Calculated properties

## C20H13ClO2S (space group P-1)
r2SCAN+rVV10 shifted to the HSE06 gap results
refractive index extrapolated to infinite wavelength: 1.91
high-frequency dielectric constant: 3.66
589 nm refractive index: 2.01
long-wavelength Δn: 0.472
birefringence at 589 nm: 0.604
Abbe no.: 11

## Ir3Si(101) on top of CoSn2(110)
r2SCAN+rVV10 results
ideal work of separation (W_sep): 3.39 J/m^2
minimum atom–atom distance between film and substrate: 2.57 angstrom
interfacial contact potential: 0.475 eV

## strontium iron scandium oxide (Sr2FeScO5) (space group Cmc21), at 600 K
r2SCAN+U results
phonon frequency at which cumulative κ_lat reaches 50% of the total: 67 cm⁻¹
phonon frequency at which cumulative κ_lat reaches 90% of the total: 259 cm⁻¹

## Sc5Sn2Bi2 (space group Cmce), 119Sn Mössbauer spectrum
DFT (r2SCAN) results
Sn isomer shift δ (vs. CaSnO3 or SnO2): 1.79 mm/s
Sn Mössbauer ΔE_Q: -0.77 mm/s
tin electric field gradient (V_zz): 9.32 ×10²¹ V/m²
EFG asymmetry parameter η at the Sn site: 0.10

## strontium magnesium arsenide (SrMg2As2) (space group P-3m1), (10-12)-oriented surface, top layer As, then Mg, from the bulk band edges
r2SCAN+rVV10 results
surface ionization energy: 4.6 eV

## Pb6S2SeTe3 (space group C2/m), neutral Pb on the S site (PbS), 36-atom cell
hybrid DFT (HSE06) results
theoretical ε(lowest unoccupied) − ε(highest occupied): 0.000 eV

## Ba2AuIn2 (space group C2/m)
DFT (r2SCAN) results
intraband plasma frequency: 2.88 eV
√⟨v_F²⟩: 3.79 ×10⁵ m/s
resistivity–mean free path product (ρλ): 24.3 ×10⁻¹⁶ Ω m²
minimum plasma energy ħω_p: 1.88 eV
maximum plasma frequency: 3.72 eV
product of bulk resistivity and mean free path (ρ_0λ) along the optimal axis: 15.0 ×10⁻¹⁶ Ω m²

## sodium actinium platinum oxide (NaAc2PtO6) (space group P21/c)
DFT (r2SCAN) results
mean atomic volume: 14 Å^3/atom

## intermetallic Mg2CoCd3 (space group R-3m)
optPBE-vdW results
remark: doubtful: it includes the strain energy of another functional's geometry
ΔE_f: 0.1 eV per atom

## magnesium cadmium zinc telluride (Mg2Cd2ZnTe5) (space group I-4m2)
TPSSh results
theoretical direct band gap: 2.089 eV

## intermetallic ScRhPt2 (space group P4/mmm), -2% uniaxial strain along [100]
DFT-LDA results
density of states within about 0.2 eV of the Fermi energy: 0.846 states/eV per atom
⟨v_F⟩: 4.225 10⁵ m/s

## TmBi2O4Cl (001) surface (space group P4/mmm)
r2SCAN+rVV10 results
remark: 4f levels left out
surface ionization energy: 6.8 eV